Calculated properties

r²SCAN+D3(BJ) run on ordered Al0.5Ga0.5N (space group P21/m) finished: mean distance from the Ga site to its 2 nearest neighbours = 2.089 Å